Computed values

orthorhombic Ga2LaNi in Cmmm, No. 65, nitrogen interstitial defect (N_{i}) by DFT-r2SCAN => binding energy Eb of one inserted N atom 1.08 eV, relaxation volume of one N interstitial 3.4 Å3, M_tot(host cell + one N atom) − M_tot(host cell) 0.00 Bohr magnetons
orthorhombic InNZr3 in Cmcm, No. 63, native nitrogen interstitial (N_{i}) by DFT-r2SCAN => binding energy Eb of one inserted N atom 1.98 eV, relaxation volume of one N interstitial 5.8 Å3, M_tot(host cell + one N atom) − M_tot(host cell) 0.00 Bohr magnetons